Computed values

iron carbonate in C2/c, at 600 kelvin | r²SCAN+U | cubic anharmonicity of the forces at classical thermal amplitudes as a percentage of the harmonic term: 18 | Γ_4ph as a percentage of Γ_total for heat-carrying phonons: 16 | coherence contribution to lattice thermal conductivity in percent: 15
BiGaS3 in P21/m | AMSET without the carriers' screening of phonons (r²SCAN's bands fitted to HSE06's, with spin-orbit coupling) | AMSET n-type PF_best/PF_worst at 600 K and the optimal doping for the best axis: 15.7 | electrical conductivity at an electron concentration of 10¹⁹ cm⁻³ and 600 K (AMSET): 13 S/cm
BaBiHgRb in F4̄3m | HSEsol | calculated direct band gap: 1.337 eV
MnPdCl6 in P-31m | r²SCAN+U+rVV10 | formation energy: -0.90 eV/atom
AcCa₂O₆Sb in Pc | r²SCAN shifted to the HSE06 gap | static refractive index n(0): 1.89 | high-frequency relative permittivity: 3.58 | n at 589 nm: 1.92 | birefringence Δn at long wavelengths: 0.018 | birefringence value (Δn) at λ = 589 nm: 0.019 | reciprocal dispersive power: 48
Ag₃Cu₄ in P1, Ag_Cu⁰ center (next to 6 Ag and 5 Cu), simulation box of 35 atoms | r²SCAN | electronic density of states near the Fermi level (within about 0.4 eV): 0.275 states/eV per atom
AuIn₂Sr in P2₁/m | r²SCAN | real part of the dielectric function at 633 nm: -3.0 | imaginary part of the dielectric function at 633 nm: 25
At₆Cs₂Te in I4/mmm | HSE (remark: doubtful) | hole conductivity effective mass (directional harmonic mean): 0.744 m_e